Calculations on NaBa3NbO6 (R-3c) with r2SCAN meta-GGA yield a band gap's slope at 300 K of -0.78 meV/K, a band gap's zero point shift of -541 meV, a band gap's shift at 300 K of -667 meV, a band gap's change from 0 to 300 K of -126 meV and a mean electronic permittivity of 4.00. With r2SCAN meta-GGA, we obtain for ordered AlSb0.5As0.5 (I-42d) a band gap's slope at 300 K (by vibrations at a fixed lattice) of -0.37 meV/K, a band gap's zero point shift (by vibrations at a fixed lattice) of -64 meV and a band gap's shift at 300 K (by vibrations at a fixed lattice) of -139 meV. Calculations on B3 beryllium telluride with r2SCAN meta-GGA yield a band gap's slope at 300 K (by vibrations at a fixed lattice) of -0.30 meV/K, a band gap's zero point shift (by vibrations at a fixed lattice) of -101 meV and a band gap's shift at 300 K (by vibrations at a fixed lattice) of -154 meV.